{"formula": "C-type Sc₂O₃", "case": "interstitial H atom paired with a Zr substitutional on Sc", "xc": "r2SCAN meta-GGA", "metastable ε(2+/+) − Ev [eV]": 4.14, "metastable ε(+/0) − Ev [eV]": 1.13, "metastable ε(0/-) − Ev [eV]": 4.70, "metastable ε(-/2-) − Ev [eV]": 4.58}
{"formula": "perovskite LaInO₃", "xc": "r2SCAN meta-GGA", "shear elastic modulus [GPa]": 63, "elastic modulus [GPa]": 167}